First-principles data

Eliashberg theory (on r2SCAN's linear response, with PBEsol's spin-orbit correction) predicts that MoW (Fd-3m) has a Sommerfeld coefficient γ in r2SCAN, with any correction for spin-orbit coupling of 2.50 mJ/(mol K²), a superconducting temperature by anisotropic Eliashberg theory in r2SCAN, with any correction for spin-orbit coupling of 0.0 K, an electron-phonon coupling λ of 0.29, a superconducting temperature by isotropic Eliashberg theory in r2SCAN, with any correction for spin-orbit coupling of 0.0 K, a product of λ and the phonons' mean square energy in r2SCAN, with any correction for spin-orbit coupling of 155 meV² and a logarithmic mean energy of the phonons that couple of 21.4 meV.
Eliashberg theory (on r2SCAN's linear response, with PBEsol's spin-orbit correction) gives TaZr4N4 (I4/m) a Sommerfeld coefficient γ in r2SCAN, with any correction for spin-orbit coupling of 8.63 mJ/(mol K²), a superconducting temperature by anisotropic Eliashberg theory in r2SCAN, with any correction for spin-orbit coupling of 1.4 K, an electron-phonon coupling λ of 0.46, a superconducting temperature by isotropic Eliashberg theory of 1.4 K, a London penetration depth without defects in r2SCAN, with any correction for spin-orbit coupling of 69 nm and a coherence length without defects in r2SCAN, with any correction for spin-orbit coupling of 320 nm.
r2SCAN with the coupling to phonons predicts that In5Y3 (Cmcm) has a Sommerfeld coefficient γ in r2SCAN, with any correction for spin-orbit coupling of 11.73 mJ/(mol K²).
r2SCAN with the coupling to phonons predicts that MoNbN (I41md) (spin-orbit: if heavy) has a Sommerfeld coefficient γ in r2SCAN, with any correction for spin-orbit coupling of 3.50 mJ/(mol K²).
Eliashberg theory (on r2SCAN's linear response, with PBEsol's spin-orbit correction) predicts that Ta4Mo (I4/m) has a Sommerfeld coefficient γ in r2SCAN, with any correction for spin-orbit coupling of 21.64 mJ/(mol K²), a superconducting temperature by anisotropic Eliashberg theory in r2SCAN, with any correction for spin-orbit coupling of 4.2 K, an electron-phonon coupling λ of 0.69, a superconducting temperature by isotropic Eliashberg theory of 4.0 K, a spread of the superconducting gap over the Fermi surface in r2SCAN, with any correction for spin-orbit coupling of 34 % and a London penetration depth without defects in r2SCAN, with any correction for spin-orbit coupling of 44 nm.
r2SCAN with the coupling to phonons gives LaAlGe2 (P-3m1) a Sommerfeld coefficient γ in r2SCAN, with any correction for spin-orbit coupling of 6.96 mJ/(mol K²).
Eliashberg theory (on r2SCAN's linear response, with PBEsol's spin-orbit correction) gives Pt9TaSc2 (P4/mmm) a Sommerfeld coefficient γ in r2SCAN, with any correction for spin-orbit coupling of 9.59 mJ/(mol K²), a superconducting temperature by anisotropic Eliashberg theory in r2SCAN, with any correction for spin-orbit coupling of 0.0 K, an electron-phonon coupling λ of 0.13, a superconducting temperature by isotropic Eliashberg theory of 0.0 K, a product of λ and the phonons' mean square energy in r2SCAN, with any correction for spin-orbit coupling of 30 meV² and a logarithmic mean energy of the phonons that couple in r2SCAN, with any correction for spin-orbit coupling of 12.5 meV.
r2SCAN with the coupling to phonons gives InNb8 (I4/mmm) a Sommerfeld coefficient γ in r2SCAN, with any correction for spin-orbit coupling of 42.68 mJ/(mol K²).
Eliashberg theory (on r2SCAN's linear response, with PBEsol's spin-orbit correction) predicts that Ta3Te2 (I4/mmm) has a Sommerfeld coefficient γ in r2SCAN, with any correction for spin-orbit coupling of 9.43 mJ/(mol K²), a superconducting temperature by anisotropic Eliashberg theory in r2SCAN, with any correction for spin-orbit coupling of 1.7 K, an electron-phonon coupling λ of 0.55, a superconducting temperature by isotropic Eliashberg theory of 1.4 K, a London penetration depth without defects in r2SCAN, with any correction for spin-orbit coupling of 63 nm and a coherence length without defects in r2SCAN, with any correction for spin-orbit coupling of 319 nm.
Eliashberg theory (on r2SCAN's linear response, with PBEsol's spin-orbit correction) predicts that Cd8Pt4Na (I4/mmm) has a Sommerfeld coefficient γ in r2SCAN, with any correction for spin-orbit coupling of 14.90 mJ/(mol K²), a superconducting temperature by anisotropic Eliashberg theory in r2SCAN, with any correction for spin-orbit coupling of 0.5 K, an electron-phonon coupling λ of 0.446, a superconducting temperature by isotropic Eliashberg theory in r2SCAN, with any correction for spin-orbit coupling of 0.3 K, a London penetration depth without defects in r2SCAN, with any correction for spin-orbit coupling of 43 nm and a coherence length without defects in r2SCAN, with any correction for spin-orbit coupling of 2958 nm.
r2SCAN with the coupling to phonons predicts that Ga3Ho2Si (Pmm2) has a Sommerfeld coefficient γ in r2SCAN, with any correction for spin-orbit coupling of 6.49 mJ/(mol K²).
Eliashberg theory (on r2SCAN's linear response, with PBEsol's spin-orbit correction) predicts that IrGa4Al (I4/mcm) has a Sommerfeld coefficient γ in r2SCAN, with any correction for spin-orbit coupling of 11.74 mJ/(mol K²), a superconducting temperature by anisotropic Eliashberg theory in r2SCAN, with any correction for spin-orbit coupling of 8.8 K, an electron-phonon coupling λ in r2SCAN, with any correction for spin-orbit coupling of 0.99, a superconducting temperature by isotropic Eliashberg theory in r2SCAN, with any correction for spin-orbit coupling of 8.5 K, a spread of the superconducting gap over the Fermi surface in r2SCAN, with any correction for spin-orbit coupling of 37 % and a London penetration depth without defects in r2SCAN, with any correction for spin-orbit coupling of 88 nm.